First-principles data

formula & symmetry & theory & result \\
\hline
ordered In$_{0.5}$Al$_{0.5}$TiSb$_{2}$ & No. 160 & AM05 & density of states within about 0.2 eV of the Fermi level 0.637 states/eV per atom; spin polarisation near the Fermi level -9.22 %; largest spin moment on one atom 0.873 μB \\
cubic perovskite CsHgCl$_{3}$ & - & r2SCAN+rVV10 & interband onset 2.66 eV; sunlight absorbed by an opaque piece 86 %; daylight through a 10 nm film 87 %; mean interband ε2 from 800 to 2500 nm 0.07 \\